Q: What does HSE06 give for cubic Sn₆SiO₈ (F4̄3m, #216)?
A: The unit cell volume (Z = 4) is 1118 Å³.

Task: estimate the r2SCAN result for monoclinic BiAlS₂ (P2/c, #13).
Answer: unit cell volume 176.3 Å³, number of formula units Z 2 and volume per atom 22.04 Å³

Q: What does rev-vdW-DF2 give for hexagonal MoReSe₄ (P6̄m2, #187)?
A: The conventional cell volume (Z = 1) is 121.4 Å³.

Q: What does MACE-MPA-0+D3(BJ) (machine-learned potential) give for trigonal lanthanum yttrium oxide (LaYO₃) (P3m1, #156)?
A: The unit cell volume (5 atoms) is 74.66 Å³ and the volume per atom is 14.93 Å³.

Q: What does r2SCAN give for A15 Nb₃Rh?
A: The conventional cell volume (8 atoms) is 136.4 Å³.

Q: What does r2SCAN+rVV10 give for 1T-titanium diselenide (P3̄m1, #164)?
A: The cell volume is 66.10 Å³ and the number of formula units Z is 1.

Q: What does PET-MAD-S 1.6 (machine-learned potential) give for orthorhombic AgBiSF₂ (Cmcm, #63)?
A: The conventional cell volume (20 atoms) is 390.8 Å³ and the volume per atom is 19.54 Å³.

Task: estimate the r2SCAN result for cubic Mg₃TiPd₂ (Fd3̄m, #227).
Answer: cell volume 1722 Å³ and number of atoms in the cell 96

Q: What does r2SCAN give for orthorhombic Na₃Pd₂O₄ (Cmcm, #63)?
A: The conventional cell volume (36 atoms) is 508.3 Å³ and the volume per atom is 14.12 Å³.

Q: What does r2SCAN give for cubic Y₃Ni₆Ge₂ (Im3̄m, #229)?
A: The unit cell volume is 683.8 Å³, the number of atoms in the cell is 44 and the volume per atom is 15.54 Å³.

Task: estimate the r2SCAN result for AuLiGa (F-43m).
Answer: unit-cell volume 220.0 Å³, number of formula units Z 4 and volume per atom 18.33 Å³

Q: What does PBE give for tetragonal Co₂Fe₂Ni (I4mm, #107)?
A: The cell volume V is 112.6 Å³ and the number of atoms in the cell is 10.

Task: estimate the r2SCAN result for monoclinic CoPd₂ (C2/m, #12).
Answer: cell volume V (Z = 4) 166.3 Å³

Q: What does MACE-MPA-0+D3(BJ) (machine-learned potential) give for orthorhombic Hf₂N₂Te (Immm, #71)?
A: The cell volume is 183.4 Å³ and the number of atoms in the cell is 10.

Q: What does PBEsol give for HfZrH4 (R-3m)?
A: The unit-cell volume (hexagonal axes) is 157.7 Å³, the number of formula units Z is 3 and the volume per atom is 8.764 Å³.

Q: What does PBE0 give for double perovskite lanthanum magnesium titanate?
A: The volume of the conventional unit cell is 243.0 Å³ and the number of atoms in the cell is 20.

Task: estimate the HSE06 result for cadmium tin phosphide chalcopyrite.
Answer: cell volume 407.8 Å³, number of formula units Z 4 and volume per atom 25.49 Å³

Task: estimate the r2SCAN+rVV10 result for Cd2SnSiAs4 (I-4).
Answer: unit-cell volume (16 atoms) 411.8 Å³

Q: What does PBEsol give for rhombohedral La₂CdPtO₆ (R3̄, #148)?
A: The conventional cell volume (hexagonal axes) is 406.4 Å³ and the number of atoms in the cell is 30.

Task: estimate the r2SCAN result for orthorhombic ZnGa₃Al₄ (Imm2, #44).
Answer: volume of the conventional unit cell (16 atoms) 273.3 Å³ and volume per atom 17.08 Å³

Q: What does r2SCAN give for orthorhombic TiTaSi (Fmmm, #69)?
A: The cell volume is 377.5 Å³, the number of formula units Z is 8 and the volume per atom is 15.73 Å³.

Q: What does HSE06 give for Al3BSb4 (R3m)?
A: The unit-cell volume (hexagonal axes, Z = 3) is 635.9 Å³.

Task: estimate the LDA result for rhombohedral Ta₂V₃Mn (R3̄m, #166).
Answer: unit-cell volume (hexagonal axes) 248.8 Å³ and number of atoms in the cell 18

Q: What does vdW-DF2 give for orthorhombic YNiGe₃ (Cmmm, #65)?
A: The cell volume V (20 atoms) is 404.2 Å³.